Computed values

DFT-r2SCAN run on LiScGe2O6 in #14 finished: Sc 3d PDOS per atom integrated over occupied states = 1.2, centroid of the occupied Sc 3d PDOS (E_VBM = 0) = -2.42 eV, Ge 4s PDOS per atom integrated over occupied states = 0.5, centroid of the occupied Ge 4s PDOS (E_VBM = 0) = -6.93 eV, Ge 4p PDOS per atom integrated over occupied states = 1.0, centroid of the occupied Ge 4p PDOS (E_VBM = 0) = -3.77 eV
DFT-r2SCAN run on MgAuZn in #63 finished: Au 5d PDOS per atom integrated over occupied states = 9.8, centre of gravity of the occupied Au 5d states with respect to the Fermi energy = -5.12 eV, Zn 3d PDOS per atom integrated over occupied states = 10, centre of gravity of the occupied Zn 3d states with respect to the Fermi energy = -7.68 eV
DFT-r2SCAN run on Hf2Mn3Al in #166 finished: Hf 5d PDOS per atom integrated over occupied states = 3.2, centre of gravity of the occupied Hf 5d states with respect to the Fermi energy = -1.72 eV, Mn 3d PDOS per atom integrated over occupied states = 5.6, centre of gravity of the occupied Mn 3d states with respect to the Fermi energy = -2.73 eV, Al 3p PDOS per atom integrated over occupied states = 2.7, centre of gravity of the occupied Al 3p states with respect to the Fermi energy = -3.03 eV
r2SCAN+rVV10 run on Rb3Sc2PaS6 in #12 finished: S 3p PDOS per atom integrated over occupied states = 4.9, centre of gravity of the occupied S 3p states with respect to the Fermi energy = -4.30 eV
DFT-r2SCAN run on Ba3PdZn3 in C2/m finished: Ba 5p PDOS per atom integrated over occupied states = 6.0, centre of gravity of the occupied Ba 5p states with respect to the Fermi energy = -14.24 eV, Pd 4d PDOS per atom integrated over occupied states = 9.7, centre of gravity of the occupied Pd 4d states with respect to the Fermi energy = -2.95 eV, Zn 3d PDOS per atom integrated over occupied states = 10, centre of gravity of the occupied Zn 3d states with respect to the Fermi energy = -7.36 eV
DFT-r2SCAN run on RaCa(BO3)F in Cm finished: B 2p PDOS per atom integrated over occupied states = 1.1, centroid of the occupied B 2p PDOS (E_VBM = 0) = -3.91 eV, O 2p PDOS per atom integrated over occupied states = 5.2, centroid of the occupied O 2p PDOS (E_VBM = 0) = -2.33 eV, F 2p PDOS per atom integrated over occupied states = 5.8, centroid of the occupied F 2p PDOS (E_VBM = 0) = -3.89 eV
DFT-r2SCAN run on Hf3Zr2TaN6 in #12 finished: Hf 5d PDOS per atom integrated over occupied states = 2.3, centre of gravity of the occupied Hf 5d states with respect to the Fermi energy = -5.08 eV, Zr 4d PDOS per atom integrated over occupied states = 2.5, centre of gravity of the occupied Zr 4d states with respect to the Fermi energy = -4.33 eV, Ta 5d PDOS per atom integrated over occupied states = 3.4, centre of gravity of the occupied Ta 5d states with respect to the Fermi energy = -3.89 eV
DFT-r2SCAN run on BaNbVO6 in #143 finished: O 2p PDOS per atom integrated over occupied states = 4.9, centroid of the occupied O 2p PDOS (E_VBM = 0) = -1.96 eV
r2SCAN+rVV10 run on La5Al2Te2 in #64 finished: La 5d PDOS per atom integrated over occupied states = 2.2, centre of gravity of the occupied La 5d states with respect to the Fermi energy = -1.76 eV, La 4f PDOS per atom integrated over occupied states = 0.1, centre of gravity of the occupied La 4f states with respect to the Fermi energy = -1.49 eV, Al 3p PDOS per atom integrated over occupied states = 2.2, centre of gravity of the occupied Al 3p states with respect to the Fermi energy = -1.15 eV
DFT-r2SCAN run on LaAl2C2 in #164 finished: La 5d PDOS per atom integrated over occupied states = 2.1, La 4f PDOS per atom integrated over occupied states = 0.2, centre of gravity of the occupied La 4f states with respect to the Fermi energy = -2.25 eV, Al 3p PDOS per atom integrated over occupied states = 1.5, C 2p PDOS per atom integrated over occupied states = 3.7, centre of gravity of the occupied C 2p states with respect to the Fermi energy = -3.32 eV
DFT-r2SCAN run on Ca5In6 in #71 finished: In 5s PDOS per atom integrated over occupied states = 1.5, centre of gravity of the occupied In 5s states with respect to the Fermi energy = -5.21 eV, In 5p PDOS per atom integrated over occupied states = 2.6, centre of gravity of the occupied In 5p states with respect to the Fermi energy = -1.68 eV
DFT-r2SCAN run on V11Pt in Immm finished: V 3d PDOS per atom integrated over occupied states = 4.0, centre of gravity of the occupied V 3d states with respect to the Fermi energy = -1.41 eV, Pt 5d PDOS per atom integrated over occupied states = 8.8, centre of gravity of the occupied Pt 5d states with respect to the Fermi energy = -4.77 eV
DFT-r2SCAN run on Hf4AlC3 in P63/mmc finished: Hf 5d PDOS per atom integrated over occupied states = 2.8, Al 3p PDOS per atom integrated over occupied states = 2.3, centre of gravity of the occupied Al 3p states with respect to the Fermi energy = -2.23 eV, C 2p PDOS per atom integrated over occupied states = 3.3, centre of gravity of the occupied C 2p states with respect to the Fermi energy = -3.30 eV
r2SCAN+rVV10 run on C8H12N2S2Zn2 in #36 finished: C 2p PDOS per atom integrated over occupied states = 2.8, centroid of the occupied C 2p PDOS (E_VBM = 0) = -5.32 eV, S 3p PDOS per atom integrated over occupied states = 5.2, centroid of the occupied S 3p PDOS (E_VBM = 0) = -1.58 eV
DFT-r2SCAN run on PtGa2Al6 in #71 finished: Al 3p PDOS per atom integrated over occupied states = 1.9, centre of gravity of the occupied Al 3p states with respect to the Fermi energy = -4.39 eV
DFT-r2SCAN run on CeNiSn in #62 finished: Sn 5s PDOS per atom integrated over occupied states = 1.3, centre of gravity of the occupied Sn 5s states with respect to the Fermi energy = -7.55 eV, Sn 5p PDOS per atom integrated over occupied states = 2.9, centre of gravity of the occupied Sn 5p states with respect to the Fermi energy = -2.36 eV
r2SCAN+rVV10 run on BaVP in #129 finished: Ba 5p PDOS per atom integrated over occupied states = 6.0, centre of gravity of the occupied Ba 5p states with respect to the Fermi energy = -14.20 eV, V 3d PDOS per atom integrated over occupied states = 4.0, centre of gravity of the occupied V 3d states with respect to the Fermi energy = -1.82 eV, P 3p PDOS per atom integrated over occupied states = 4.3, centre of gravity of the occupied P 3p states with respect to the Fermi energy = -3.56 eV
r2SCAN+rVV10 run on TlBaPS4 in P21/m finished: S 3p PDOS per atom integrated over occupied states = 4.7, centroid of the occupied S 3p PDOS (E_VBM = 0) = -1.97 eV
DFT-r2SCAN run on La2Mg4RhPd in #38 finished: La 5d PDOS per atom integrated over occupied states = 2.6, centre of gravity of the occupied La 5d states with respect to the Fermi energy = -1.83 eV, La 4f PDOS per atom integrated over occupied states = 0.2, centre of gravity of the occupied La 4f states with respect to the Fermi energy = -1.51 eV, Rh 4d PDOS per atom integrated over occupied states = 8.7, centre of gravity of the occupied Rh 4d states with respect to the Fermi energy = -2.25 eV
DFT-r2SCAN run on BaAg2In2 in I4/mmm finished: Ba 5p PDOS per atom integrated over occupied states = 6.0, centre of gravity of the occupied Ba 5p states with respect to the Fermi energy = -13.80 eV, Ag 4d PDOS per atom integrated over occupied states = 9.8, centre of gravity of the occupied Ag 4d states with respect to the Fermi energy = -4.92 eV, In 5s PDOS per atom integrated over occupied states = 1.4, centre of gravity of the occupied In 5s states with respect to the Fermi energy = -5.22 eV
DFT-r2SCAN run on Zr3TiAs2P2 in P3m1 finished: As 4p PDOS per atom integrated over occupied states = 3.8, centre of gravity of the occupied As 4p states with respect to the Fermi energy = -3.27 eV, P 3p PDOS per atom integrated over occupied states = 3.8, centre of gravity of the occupied P 3p states with respect to the Fermi energy = -4.16 eV
r2SCAN+rVV10 run on Y6SnTe2Se3 in C2/m finished: Y 4d PDOS per atom integrated over occupied states = 2.1, Sn 5s PDOS per atom integrated over occupied states = 1.3, centre of gravity of the occupied Sn 5s states with respect to the Fermi energy = -7.74 eV, Sn 5p PDOS per atom integrated over occupied states = 3.3, centre of gravity of the occupied Sn 5p states with respect to the Fermi energy = -2.01 eV, Te 5s PDOS per atom integrated over occupied states = 1.6
DFT-r2SCAN run on Zr4Nb2Ga3N3 in C2/c finished: Zr 4d PDOS per atom integrated over occupied states = 2.7, centre of gravity of the occupied Zr 4d states with respect to the Fermi energy = -3.12 eV, Nb 4d PDOS per atom integrated over occupied states = 3.9, centre of gravity of the occupied Nb 4d states with respect to the Fermi energy = -2.99 eV, Ga 4s PDOS per atom integrated over occupied states = 1.1, centre of gravity of the occupied Ga 4s states with respect to the Fermi energy = -6.55 eV
DFT-r2SCAN run on Y2MnB6 in Pbam finished: Y 4d PDOS per atom integrated over occupied states = 2.1, centre of gravity of the occupied Y 4d states with respect to the Fermi energy = -3.71 eV, Mn 3d PDOS per atom integrated over occupied states = 5.6, centre of gravity of the occupied Mn 3d states with respect to the Fermi energy = -2.69 eV, B 2p PDOS per atom integrated over occupied states = 2.5, centre of gravity of the occupied B 2p states with respect to the Fermi energy = -4.10 eV
r2SCAN+U run on Zn2Fe3RhO8 in #166 finished: O 2p PDOS per atom integrated over occupied states = 5.2, centroid of the occupied O 2p PDOS (E_VBM = 0) = -3.92 eV
DFT-r2SCAN run on Pd3Ag4Bi in #139 finished: Bi 6p PDOS per atom integrated over occupied states = 3.4, centre of gravity of the occupied Bi 6p states with respect to the Fermi energy = -3.71 eV
DFT-r2SCAN run on Pd12SnBi3 in P4/mmm finished: Pd 4d PDOS per atom integrated over occupied states = 9.3, centre of gravity of the occupied Pd 4d states with respect to the Fermi energy = -3.00 eV, Sn 5s PDOS per atom integrated over occupied states = 1.4, centre of gravity of the occupied Sn 5s states with respect to the Fermi energy = -8.04 eV, Sn 5p PDOS per atom integrated over occupied states = 2.4, centre of gravity of the occupied Sn 5p states with respect to the Fermi energy = -4.58 eV
DFT-r2SCAN run on Mn2Pd3 in #139 finished: Mn 3d PDOS per atom integrated over occupied states = 5.4, centre of gravity of the occupied Mn 3d states with respect to the Fermi energy = -3.45 eV, Pd 4d PDOS per atom integrated over occupied states = 9.4, centre of gravity of the occupied Pd 4d states with respect to the Fermi energy = -3.08 eV
DFT-r2SCAN run on CuAuNb2S4 in #164 finished: Cu 3d PDOS per atom integrated over occupied states = 9.7, centroid of the occupied Cu 3d PDOS (E_VBM = 0) = -2.72 eV, Au 5d PDOS per atom integrated over occupied states = 9.6, centroid of the occupied Au 5d PDOS (E_VBM = 0) = -4.04 eV, Nb 4d PDOS per atom integrated over occupied states = 4.2, centroid of the occupied Nb 4d PDOS (E_VBM = 0) = -3.20 eV
DFT-r2SCAN run on SmRu4B4 in #142 finished: Sm 5d PDOS per atom integrated over occupied states = 2.1, centre of gravity of the occupied Sm 5d states with respect to the Fermi energy = -2.94 eV, Ru 4d PDOS per atom integrated over occupied states = 7.2, centre of gravity of the occupied Ru 4d states with respect to the Fermi energy = -2.77 eV, B 2p PDOS per atom integrated over occupied states = 2.4, centre of gravity of the occupied B 2p states with respect to the Fermi energy = -4.13 eV
DFT-r2SCAN run on YFeGa4 in #11 finished: Y 4d PDOS per atom integrated over occupied states = 2.2, centre of gravity of the occupied Y 4d states with respect to the Fermi energy = -2.71 eV, Fe 3d PDOS per atom integrated over occupied states = 6.9, centre of gravity of the occupied Fe 3d states with respect to the Fermi energy = -2.28 eV, Ga 4s PDOS per atom integrated over occupied states = 1.1, centre of gravity of the occupied Ga 4s states with respect to the Fermi energy = -6.50 eV
DFT-r2SCAN run on AgCu2MnS4 in #121 finished: Ag 4d PDOS per atom integrated over occupied states = 9.7, centre of gravity of the occupied Ag 4d states with respect to the Fermi energy = -3.67 eV, Cu 3d PDOS per atom integrated over occupied states = 9.5, centre of gravity of the occupied Cu 3d states with respect to the Fermi energy = -2.45 eV, Mn 3d PDOS per atom integrated over occupied states = 5.4, centre of gravity of the occupied Mn 3d states with respect to the Fermi energy = -2.92 eV